B₂Mo₃ in P4/mbm
functional: WC
average DOS within approximately ±0.4 eV of the Fermi level: 0.516 states/eV per atom

La₅SSe₅ in C2/m
functional: r²SCAN+rVV10
C46: -0.7 GPa